Computed values

r2SCAN run on ReTiCe₂N₆ in No. 14 finished: resistivity–mean free path product along the worst axis = 26.9 ×10⁻¹⁶ Ω m²
r2SCAN run on CoYbEu₂C₄ in No. 12 finished: resistivity–mean free path product along the worst axis = 64.2 ×10⁻¹⁶ Ω m²
r2SCAN run on Y3Rh7Zn2 in R-3m finished: resistivity–mean free path product along the worst axis = 33.7 ×10⁻¹⁶ Ω m²
r2SCAN run on GaCoMn₂ in No. 44 finished: resistivity–mean free path product along the worst axis = 130 ×10⁻¹⁶ Ω m²
r2SCAN run on Co8Au in I4/mmm finished: resistivity–mean free path product along the worst axis = 9.40 ×10⁻¹⁶ Ω m², current spin polarization = 60 %
r2SCAN run on Au₃YSi₂ in No. 12 finished: resistivity–mean free path product along the worst axis = 29.6 ×10⁻¹⁶ Ω m²
r2SCAN run on Pd₅NbZr₆ in No. 71 finished: resistivity–mean free path product along the worst axis = 14.2 ×10⁻¹⁶ Ω m²
r2SCAN run on GaRh₅Mg₂P₂ in No. 127 finished: resistivity–mean free path product along the worst axis = 45.5 ×10⁻¹⁶ Ω m²
r2SCAN run on CrRh2O6 in P42/mnm finished: resistivity–mean free path product along the worst axis = 33.9 ×10⁻¹⁶ Ω m², current spin polarization = 84 %
r2SCAN run on TaHfSc₂C₄ in No. 10 finished: resistivity–mean free path product along the worst axis = 13.1 ×10⁻¹⁶ Ω m²
r2SCAN run on SnP in No. 107 finished: resistivity–mean free path product along the worst axis = 71.1 ×10⁻¹⁶ Ω m²
r2SCAN run on Zn₃La₂Sr in No. 123 finished: resistivity–mean free path product along the worst axis = 27.4 ×10⁻¹⁶ Ω m²
r2SCAN run on SnCoLa₄ in No. 12 finished: resistivity–mean free path product along the worst axis = 53.4 ×10⁻¹⁶ Ω m², current spin polarization = -15 %
r2SCAN run on Zn2In2Ga in P4/mbm finished: resistivity–mean free path product along the worst axis = 8.97 ×10⁻¹⁶ Ω m²
r2SCAN run on IrNi₃Sb₈ in No. 10 finished: resistivity–mean free path product along the worst axis = 37.5 ×10⁻¹⁶ Ω m²
r2SCAN run on Co₈LaSi₅ in No. 140 finished: resistivity–mean free path product along the worst axis = 37.4 ×10⁻¹⁶ Ω m², current spin polarization = 95 %
r2SCAN run on Sn₃Pt₂NiYGd₂ in No. 38 finished: resistivity–mean free path product along the worst axis = 60.9 ×10⁻¹⁶ Ω m²
r2SCAN run on Mg₇Sm₄Ge₆ in No. 12 finished: resistivity–mean free path product along the worst axis = 57.3 ×10⁻¹⁶ Ω m²
r2SCAN run on Al₃MnTi₄ in No. 123 finished: resistivity–mean free path product along the worst axis = 35.3 ×10⁻¹⁶ Ω m², current spin polarization = 2 %
r2SCAN run on Sn₂Au₄Ag₃ in No. 2 finished: resistivity–mean free path product along the worst axis = 17.0 ×10⁻¹⁶ Ω m²
r2SCAN+rVV10 run on Pd₂La₃Sb₄ in No. 12 finished: resistivity–mean free path product along the worst axis = 47.7 ×10⁻¹⁶ Ω m²
r2SCAN run on Ir₂CoTi in No. 123 finished: resistivity–mean free path product along the worst axis = 10.7 ×10⁻¹⁶ Ω m²
r2SCAN run on AgZnAl2 in C2/m finished: resistivity–mean free path product along the worst axis = 12.4 ×10⁻¹⁶ Ω m²
r2SCAN run on IrRhFe₄ in No. 12 finished: resistivity–mean free path product along the worst axis = 12.9 ×10⁻¹⁶ Ω m², current spin polarization = 47 %